Simulation summary

| crystal | symmetry | method | remark | result |
|---|---|---|---|---|
| a-La0.64Sr0.36O1.32 | - | r2SCAN+rVV10 | a learned potential made the glass; this method failed its lab check; its conductivities tend to be low | 100 K thermal conductivity by the Allen-Feldman (AF) method 0.441 W/m·K; 150 K thermal conductivity by the Allen-Feldman (AF) method 0.553 W/m·K; 200 K thermal conductivity by the Allen-Feldman (AF) method 0.618 W/m·K; 250 K thermal conductivity by the Allen-Feldman (AF) method 0.658 W/m·K; 400 K thermal conductivity by the Allen-Feldman (AF) method 0.711 W/m·K; 500 K thermal conductivity by the Allen-Feldman (AF) method 0.726 W/m·K |
| Ta2Se3 | #12 | r2SCAN+rVV10 | - | reflectivity for light of wavelength 450 nm 30 %; reflectivity for light of wavelength 550 nm 38 %; reflectivity for light of wavelength 633 nm 34 %; reflectivity for light of wavelength 650 nm 33 % |